Simulation summary

With WC, we obtain for AlVTe4 [P-6m2] (remark: another spin order may be lower) a total magnetic moment of 0.83 μB/formula unit.

With GGA-PBEsol, we obtain for CoRh2In [Fm-3m, No. 225] a net magnetic moment of 2.99 μB/formula unit.